Calculated properties

SevenNet-0 (machine-learned potential) predicts that monoclinic ZrSnGe2O8 (space group P2/m) has a volume of the unit cell of 135.7 Å³ and a number of formula units Z of 1.